DFT results

Q: What does r2SCAN give for tetragonal Ag2CuGeSe4 (space group #82)?
A: The plasma frequency is 2.35 eV, the rms Fermi velocity is 2.45 ×10⁵ m/s, the resistivity times mean free path is 25.2 ×10⁻¹⁶ Ω m², the lowest plasma frequency is 2.24 eV, the highest plasma frequency is 2.40 eV and the resistivity times mean free path along best axis is 23.4 ×10⁻¹⁶ Ω m².

Q: What does r2SCAN give for hexagonal Nb3Se3S (space group #176)?
A: The states at the Fermi level is 0.45 per eV per atom.

Q: What does r2SCAN give for ZrTiN2 (space group I41/amd)?
A: The quadrupole coupling size (Ti) is 12.6 MHz, the highest NQR line (Ti) is 2.69 MHz, the field gradient Vzz (N) is 1.45 ×10²¹ V/m², the field gradient's asymmetry (N) is 0.76, the quadrupole coupling size (N) is 0.717 MHz and the highest NQR line (N) is 0.675 MHz.

Q: What does r²SCAN with HSE06 band edges give for the Bi_i defect in hexagonal Bi2Si3O9 (space group #176) (remark: further charges may be stable)?
A: The transition level above valence band (-1/-2) is 4.66 eV.